Simulation summary

| Crystal | Space group | Method | Result |
|---|---|---|---|
| orthorhombic Ni<sub>2</sub>Mg<sub>5</sub>O<sub>8</sub> | Immm | r2SCAN | conventional cell volume 287.7 Å³; number of formula units Z 2 |
| KPtCoF5 | Imma | PBE+U | unit cell volume (32 atoms) 505.0 Å³; volume per atom 15.78 Å³ |
| trigonal As<sub>5</sub>SbSe<sub>2</sub>Te<sub>7</sub> | P3m1 | r2SCAN+D3(BJ) | cell volume V (15 atoms) 413.0 Å³ |
| trigonal Al<sub>3</sub>C<sub>2</sub> | P-3m1 | r2SCAN | unit cell volume (70 atoms) 835.8 Å³ |
| trigonal Hf<sub>2</sub>TeSe<sub>3</sub> | P-3m1 | PBE+D3(BJ) | conventional cell volume 305.9 Å³; number of formula units Z 2 |
| orthorhombic GaInPSb | P222<sub>1</sub> | r2SCAN | cell volume V 217.3 Å³; number of formula units Z 2 |
| Ti3WN6 | P-3 | r2SCAN | unit cell volume 788.4 Å³; number of formula units Z 6 |
| trigonal MoAuK<sub>2</sub>F<sub>6</sub> | P-3m1 | r2SCAN+U | cell volume V 189.3 Å³; number of atoms in the cell 10; volume per atom 18.93 Å³ |